DFT results

When Na2CaHfTe4 in P2/m is calculated with PBEsol, the lowest optical phonon at the zone centre (negative if imaginary) is 31.23 cm⁻¹.

When BeCd2ZnTe4 in R3m (+1% biaxial strain parallel to (0001)) is calculated with HSE06, the lowest optical phonon at the zone centre (negative if imaginary) is 28.45 cm⁻¹.

We ran PET-OMat-S (machine-learned potential) on Fe3GeAl2 in P4/mmm and found that its lowest optical phonon at the zone centre (negative if imaginary) is 140.0 cm⁻¹.

When Cu2CdSnSe3Te in Cm (-0.5% biaxial strain parallel to (010)) is calculated with PET-OMAD-S+D3(BJ) (machine-learned potential), the lowest optical phonon at the zone centre (negative if imaginary) is 37.73 cm⁻¹.

We ran r2SCAN on CsAu2RhCl6 in R-3 (6 GPa) and found that its lowest optical phonon at the zone centre (negative if imaginary) is 20.18 cm⁻¹.

When Pt4Pd in R-3m is calculated with EAM (force field), the lowest optical phonon at the zone centre (negative if imaginary) is 43.11 cm⁻¹.

We ran PBEsol on In3B2As5 in R3m and found that its lowest optical phonon at the zone centre (negative if imaginary) is 28.22 cm⁻¹.

When V4InGeN2 in P-6m2 is calculated with PET-OMat-S (machine-learned potential), the lowest optical phonon at the zone centre (negative if imaginary) is 88.32 cm⁻¹.

When Sc2AsTe in P63/mmc (-1% biaxial strain parallel to (0001)) is calculated with PET-OMat-S (machine-learned potential), the lowest optical phonon at the zone centre (negative if imaginary) is 78.48 cm⁻¹.

We ran CHGNet 0.3.0 (machine-learned potential) on MnGaO3 in P63/mmc and found that its lowest optical phonon at the zone centre (negative if imaginary) is -138.7 cm⁻¹.

When Si3O4 in P21/c is calculated with r²SCAN+rVV10, the lowest optical phonon at the zone centre (negative if imaginary) is 95.66 cm⁻¹.

We ran MACE-MPA-0 (machine-learned potential) on ordered GaP0.8As0.2 in I-4m2 and found that its lowest optical phonon at the zone centre (negative if imaginary) is 67.04 cm⁻¹.

When ScIrRu2 in P4/mmm is calculated with PBEsol, the lowest optical phonon at the zone centre (negative if imaginary) is 107.6 cm⁻¹.

When B19 TiPt in Pmma is calculated with PBEsol, the lowest optical phonon at the zone centre (negative if imaginary) is 72.01 cm⁻¹.

When CdPb5S2Se4 in P1 (on the lattice of CdHg5S2Se4) is calculated with r2SCAN, the lowest optical phonon at the zone centre (negative if imaginary) is 18.10 cm⁻¹.

When MoNiRu in P-6m2 is calculated with PBEsol, the lowest optical phonon at the zone centre (negative if imaginary) is 93.91 cm⁻¹.

When Sc2O2Se in P-3m1 (under uniaxial strain of -1% in the [0001] direction) is calculated with SevenNet-l3i5 (machine-learned potential), the lowest optical phonon at the zone centre (negative if imaginary) is 117.8 cm⁻¹.

We ran PET-MAD-S 1.6 (machine-learned potential) on CaPtN in P42/mmc and found that its lowest optical phonon at the zone centre (negative if imaginary) is 57.26 cm⁻¹.

We ran PET-OMAD-S (machine-learned potential) on Zr3NiO in Cmcm (+1.5% equibiaxial strain in (010), other strain components zero) and found that its lowest optical phonon at the zone centre (negative if imaginary) is 103.6 cm⁻¹.

We ran WC on CdAlAsS in R3m and found that its lowest optical phonon at the zone centre (negative if imaginary) is 53.94 cm⁻¹.

When Sr2PtZn in R3m is calculated with PBEsol, the lowest optical phonon at the zone centre (negative if imaginary) is 76.39 cm⁻¹.

When Cs2KBr3 in P-3m1 is calculated with r2SCAN, the lowest optical phonon at the zone centre (negative if imaginary) is 39.50 cm⁻¹.

We ran r2SCAN on TiSi2-type TiGe2 (+1% biaxial strain parallel to (100)) and found that its lowest optical phonon at the zone centre (negative if imaginary) is 96.74 cm⁻¹.

We ran PBEsol on Ca2CuS3 in Immm and found that its lowest optical phonon at the zone centre (negative if imaginary) is 79.78 cm⁻¹.

We ran PET-MAD-S 1.6 (machine-learned potential) on W2RuPt in P4/mmm and found that its lowest optical phonon at the zone centre (negative if imaginary) is 97.40 cm⁻¹.

We ran r2SCAN on Sr2Hf3S8 in C2/m (4 GPa) and found that its lowest optical phonon at the zone centre (negative if imaginary) is 61.40 cm⁻¹, its mean electronic relative permittivity is 5.954 and its long-wavelength refractive index (mean over directions) is 2.440.

We ran SevenNet-l3i5 (machine-learned potential) on CrCo5 in P-62m (lattice fixed to that of CrIr5) (remark: doubtful: this method may have relaxed the cell to another structure than the given one) and found that its lowest optical phonon at the zone centre (negative if imaginary) is -71.83 cm⁻¹.

When B19 WIr in Pmma (+1.5% biaxial strain in the (100) plane) is calculated with HSE06, the lowest optical phonon at the zone centre (negative if imaginary) is 72.52 cm⁻¹.

When Na2CoSnI6 in R3 is calculated with PBEsol, the lowest optical phonon at the zone centre (negative if imaginary) is 38.36 cm⁻¹.

We ran PET-MAD-S 1.6 (machine-learned potential) on Hf2VMo2 in R-3m and found that its lowest optical phonon at the zone centre (negative if imaginary) is 121.7 cm⁻¹.

We ran HSE06 on VCo3S4 in P-43m and found that its lowest optical phonon at the zone centre (negative if imaginary) is -85.79 cm⁻¹.

When CaSc2Au3 in P4/mmm is calculated with PET-MAD-S 1.6 (machine-learned potential), the lowest optical phonon at the zone centre (negative if imaginary) is 47.01 cm⁻¹.